{"compound": "YScPdGa", "space_group": "Amm2", "method": "r²SCAN", "G-modulus [GPa]": 24.4, "tensile modulus [GPa]": 66.6, "Poisson coefficient": 0.36, "ρ [g/cm^3]": 6.08, "hydrostatic bulk modulus [GPa]": 81.0, "AU": 9.8}
{"compound": "cesium rubidium europium chloride Cs2RbEuCl6", "space_group": "R-3m", "method": "r²SCAN+rVV10", "m(Eu) [μB]": 6.10, "m(Cl) [μB]": -0.03}
{"compound": "zinc tantalate", "space_group": "P4_2/mnm", "system": "W_Ta center", "method": "r²SCAN with HSE06 band edges", "unpaired electron count at charge +1": 0.00, "unpaired electron count at charge 0": 1, "unpaired electron count at charge -1": 0.00, "unpaired electron count at charge -2": 1}
{"compound": "Ca2GeSe4", "space_group": "Pnma", "method": "r²SCAN+rVV10 shifted to the HSE06 gap", "long-wavelength index of refraction": 2.27, "electronic contribution to the dielectric constant": 5.17, "index of refraction n for 589 nm light": 2.41, "Δn (long-wavelength limit)": 0.093, "birefringence at 589 nm": 0.121, "Abbe coefficient": 11}
{"compound": "indium gallium aluminum nitride InGaAl2N4", "space_group": "R-3m", "system": "at 5 GPa", "method": "WC", "calculated smallest valence-to-conduction band gap at the same k-point [eV]": 2.537}
{"compound": "C6H12MnO14P2", "space_group": "P-1", "method": "r²SCAN with spin–orbit coupling", "magnetization due to electron spin [T]": 0.18}
{"compound": "non-crystalline (La2O3)0.639(HfO2)0.23(ZrO2)0.131", "method": "r²SCAN with HSE06's shift", "remark": "a learned potential made the glass", "calculated Tauc gap energy ET [eV]": 5.07, "real part of the refractive index at 633 nm": 2.083}
{"compound": "yttrium copper indium selenide Y2CuInSe4", "space_group": "Cmcm", "method": "r²SCAN+rVV10", "bulk modulus divided by modulus of rigidity": 1.94, "longitudinal sound velocity vL [km s⁻¹]": 3.99, "shear sound velocity [km s⁻¹]": 2.20, "average speed of sound [km s⁻¹]": 2.46, "Debye characteristic temperature [K]": 250, "κ_min [W/(m K)]": 0.55}
{"compound": "Tl4Pm3HoS8", "space_group": "R-3m", "method": "r²SCAN+rVV10", "ab-plane effective electron mass [mₑ]": 0.70, "me*[001] [mₑ]": 6.9}
{"compound": "Al2Ga5SbAs6", "space_group": "R3m", "system": "+1% uniaxial strain along [11-20]", "method": "PBEsol", "remark": "without LO-TO splitting", "top zone-centre optical mode [cm-1]": 367}
{"compound": "Sr2CaCu2 intermetallic", "space_group": "P4/mbm", "method": "r²SCAN", "density of states at the Fermi level [per eV per atom]": 0.62}
{"compound": "Sr3Cu4Ga4", "space_group": "Immm", "method": "r²SCAN", "orbital-resolved DOS at EF for Sr 4d (eV⁻¹ per Sr atom)": 0.50, "orbital-resolved DOS at EF for Cu 3d (eV⁻¹ per Cu atom)": 0.12, "orbital-resolved DOS at EF for Ga 4s (eV⁻¹ per Ga atom)": 0.038, "orbital-resolved DOS at EF for Ga 4p (eV⁻¹ per Ga atom)": 0.76}
{"compound": "barium gallium hydride Ba5Ga6H2", "space_group": "P-3c1", "method": "r²SCAN", "mean atomic volume [Å³ per atom]": 29.2}
{"compound": "AcAlNpO6", "space_group": "P312", "method": "r²SCAN shifted to the HSE06 gap", "long-wavelength index of refraction": 1.99, "electronic contribution to the dielectric constant": 3.96, "index of refraction n for 589 nm light": 2.04, "Δn (long-wavelength limit)": 0.088, "birefringence at 589 nm": 0.099, "Abbe coefficient": 28}
{"compound": "SnGe3", "space_group": "P-4m2", "system": "at 600 K", "method": "r²SCAN", "remark": "metallic, and in good metals electrons carry most of the heat; the lattice part leaves out scattering by electrons, so may be too high", "a-axis phonon thermal conductivity κph [W/(m K)]": 15, "κL along b [W/(m K)]": 15, "lattice thermal conductivity along the c axis [W/(m K)]": 12}
{"compound": "Cu5Sb2", "space_group": "Ibam", "method": "r²SCAN", "real part of the dielectric constant at a wavelength of 633 nm": 1.3, "imaginary dielectric function ε2(633 nm)": 26}